Computed values

r2SCAN+rVV10 predicts that C3H8BrNPd [P21/c] has a quadrupole coupling size (Br) of 170 MHz and a highest NQR line (Br) of 85.5 MHz.
r2SCAN+rVV10 gives C16H28N2NiO10S4 [P-1] a quadrupole coupling size (Ni) of 52.1 MHz and a highest NQR line (Ni) of 26.1 MHz.
r2SCAN+rVV10 gives the cesium rubidium strontium chloride CsRb$_2$SrCl$_5$ [Immm, #71] a quadrupole coupling size (Rb) of 10.7 MHz, a highest NQR line (Rb) of 5.44 MHz, a field gradient Vzz (Sr) of 1.99 ×10²¹ V/m², a field gradient's asymmetry (Sr) of 0.31, a quadrupole coupling size (Sr) of 14.7 MHz and a highest NQR line (Sr) of 2.42 MHz.
r2SCAN+rVV10 gives the thallium lead indium iodide Tl$_3$PbIn$_3$I$_8$ [R-3m, #166] a quadrupole coupling size (In) of 18.8 MHz and a highest NQR line (In) of 3.06 MHz.